Calculations on O6 Si2 Ti1 (C2) with r²SCAN yield an overall Grueneisen parameter (T = 300 K) of 0.463, a constant-pressure heat capacity at 300 K of 142.83 J/(mol K) and a S_298.15 of 147.24 J/(mol K).
With GGA-PBEsol, we obtain for beta-Y<sub>2</sub>Si<sub>2</sub>O<sub>7</sub> (C2/m) an overall Grueneisen parameter (T = 300 K) of 0.205, a constant-pressure heat capacity at 300 K of 190.4 J/(mol K) and a S_298.15 of 186.9 J/(mol K).
Calculations on CuScO2 (C2/m) with r²SCAN yield an overall Grueneisen parameter (T = 300 K) of 0.473, a constant-pressure heat capacity at 300 K of 78.28 J/(mol K) and a S_298.15 of 86.52 J/(mol K).
With GGA-PBEsol, we obtain for ordered Mg<sub>0.75</sub>Hg<sub>0.25</sub>Te (P-43m) an overall Grueneisen parameter (T = 300 K) of 0.333, a constant-pressure heat capacity at 300 K of 47.50 J/(mol K) and a S_298.15 of 85.08 J/(mol K).